{"compound": "trigonal Co2AlGe2", "space_group": "P-3m1, trigonal", "method": "LDA", "cell volume V [Å³]": 63.95, "number of atoms in the cell": 5, "volume per atom [Å³]": 12.79}
{"compound": "tetragonal Y2MgZn4Ga3", "space_group": "P-4m2, tetragonal", "method": "r²SCAN", "unit-cell volume [Å³]": 185.0, "number of atoms in the cell": 10}
{"compound": "tetragonal Mg2RhAgSb2", "space_group": "I-42d, tetragonal", "method": "r2SCAN+rVV10", "cell volume V [Å³]": 505.9, "number of atoms in the cell": 24}
{"compound": "Cu2HgSiSe4", "space_group": "I-42m", "method": "r2SCAN+rVV10", "unit-cell volume (Z = 2) [Å³]": 354.9, "volume per atom [Å³]": 22.18}
{"compound": "Ga3P2As", "space_group": "I-4m2", "method": "GGA-PBEsol", "unit-cell volume [Å³]": 250.8, "number of atoms in the cell": 12}
{"compound": "monoclinic NaAg4Br5", "space_group": "C2/m, monoclinic", "method": "GGA-PBE", "unit-cell volume [Å³]": 506.9, "number of formula units Z": 2, "volume per atom [Å³]": 25.34}
{"compound": "wurtzite indium monoantimonide", "method": "PET-OMAD-S (machine-learned potential)", "cell volume V (4 atoms) [Å³]": 138.4}
{"compound": "monoclinic PtCoNi2Si4", "space_group": "Pm, monoclinic", "method": "PET-OMat-S (machine-learned potential)", "volume of the unit cell (Z = 1) [Å³]": 102.8}
{"compound": "4H-carborundum", "space_group": "P6_3mc, hexagonal", "method": "PBE+D4", "unit cell volume (8 atoms) [Å³]": 82.36}
{"compound": "trigonal AlSCl", "space_group": "P3m1, trigonal", "method": "rVV10", "unit cell volume [Å³]": 70.48, "number of atoms in the cell": 3}
{"compound": "rhombohedral GeSn8C", "space_group": "R3m, rhombohedral", "method": "PET-OMAD-S (machine-learned potential)", "unit-cell volume (hexagonal axes) [Å³]": 882.5, "number of formula units Z": 3, "volume per atom [Å³]": 29.42}
{"compound": "orthorhombic strontium selenate", "space_group": "Cmcm, orthorhombic", "method": "GGA-PBEsol", "unit cell volume (24 atoms) [Å³]": 376.9}
{"compound": "tetragonal TiSi2N4", "space_group": "I-42d, tetragonal", "method": "GFN1-xTB (tight binding)", "conventional cell volume (28 atoms) [Å³]": 289.0}
{"compound": "tetragonal YbGa2Al2", "space_group": "I4/mmm, tetragonal", "method": "SevenNet-0 (machine-learned potential)", "cell volume V [Å³]": 197.7, "number of atoms in the cell": 10, "volume per atom [Å³]": 19.77}
{"compound": "rhombohedral Na3SmBr6", "space_group": "R-3, rhombohedral", "method": "MACE-MPA-0 (machine-learned potential)", "unit cell volume (hexagonal axes, Z = 3) [Å³]": 1013, "volume per atom [Å³]": 33.77}
{"compound": "Au5Ni", "space_group": "P4/mmm", "method": "OFR2", "cell volume V [Å³]": 96.05, "number of atoms in the cell": 6}
{"compound": "rhombohedral Ca3BiRu4O14", "space_group": "R-3m, rhombohedral", "method": "r²SCAN", "conventional cell volume (hexagonal axes) [Å³]": 792.7, "number of atoms in the cell": 66}
{"compound": "monoclinic Ni2Pd2Au3In2", "space_group": "Cm, monoclinic", "method": "MACE-MPA-0 (machine-learned potential)", "unit cell volume (18 atoms) [Å³]": 294.2, "volume per atom [Å³]": 16.35}
{"compound": "rhombohedral InAl3N3As", "space_group": "R3m, rhombohedral", "method": "r²SCAN", "volume of the conventional unit cell (hexagonal axes) [Å³]": 343.0, "number of atoms in the cell": 24, "volume per atom [Å³]": 14.29}
{"compound": "Rb4BaAs2Se", "space_group": "I4/mcm", "method": "r2SCAN+rVV10", "unit-cell volume (32 atoms) [Å³]": 1133, "volume per atom [Å³]": 35.40}
{"compound": "fcc caesium", "method": "LAK", "conventional cell volume [Å³]": 473.1, "number of atoms in the cell": 4}
{"compound": "cubic ReNiSn", "space_group": "F-43m, cubic", "method": "PET-OMat-S (machine-learned potential)", "volume of the conventional unit cell [Å³]": 207.3, "number of atoms in the cell": 12, "volume per atom [Å³]": 17.27}
{"compound": "hexagonal Ag2Cd", "space_group": "P6_3/mmc, hexagonal", "method": "PBE+D4", "volume of the conventional unit cell [Å³]": 232.5, "number of atoms in the cell": 12}
{"compound": "orthorhombic VW2MoSi8", "space_group": "Pmmm, orthorhombic", "method": "HSE06", "volume of the conventional unit cell [Å³]": 157.2, "number of atoms in the cell": 12}
{"compound": "ZnPbO2", "space_group": "P4mm", "method": "rev-vdW-DF2", "unit cell volume (4 atoms) [Å³]": 65.46, "volume per atom [Å³]": 16.36}
{"compound": "C15b Laves phase MgCu4Sn", "method": "PET-MAD-S 1.6 (machine-learned potential)", "conventional cell volume [Å³]": 341.2, "number of atoms in the cell": 24, "volume per atom [Å³]": 14.22}
{"compound": "cubic LaCu3O4", "space_group": "Pm-3n, cubic", "method": "r²SCAN", "unit cell volume [Å³]": 189.8, "number of atoms in the cell": 16, "volume per atom [Å³]": 11.86}
{"compound": "tetragonal TaCu5", "space_group": "P4/mmm, tetragonal", "method": "GGA-PBEsol", "unit-cell volume (Z = 1) [Å³]": 74.80, "volume per atom [Å³]": 12.47}
{"compound": "tetragonal NaAs", "space_group": "P4/mmm, tetragonal", "method": "GGA-PBEsol", "unit-cell volume (2 atoms) [Å³]": 39.26}
{"compound": "Sn2ZrTiO6", "space_group": "R3m", "method": "r²SCAN", "unit cell volume (hexagonal axes) [Å³]": 408.3, "number of formula units Z": 3, "volume per atom [Å³]": 13.61}
{"compound": "tetragonal VTiTaO6", "space_group": "P4_2nm, tetragonal", "method": "PET-OMat-S (machine-learned potential)", "cell volume V (18 atoms) [Å³]": 202.5}
{"compound": "Ru2NiAgAl6", "space_group": "Amm2", "method": "GGA-PBEsol", "cell volume V [Å³]": 275.5, "number of atoms in the cell": 20}